Calculated properties

Compound; Symmetry; Theory; Interfacial adhesion work W_adh with Mg(0001) at the r²SCAN+rVV10 level [J m⁻²]; r2SCAN+rVV10 wetting ratio with Mg(0001)
La2AlSb4; P-4m2; r²SCAN+rVV10; 1.03; 0.724